Calculated properties

## InKCs2As2 (No. 72)
r2SCAN+rVV10 results
field gradient Vzz (Cs): -8.27 ×10²¹ V/m²
field gradient's asymmetry (Cs): 0.52
quadrupole coupling size (Cs): 0.686 MHz
highest NQR line (Cs): 0.143 MHz
field gradient Vzz (K): -2.98 ×10²¹ V/m²
field gradient's asymmetry (K): 0.72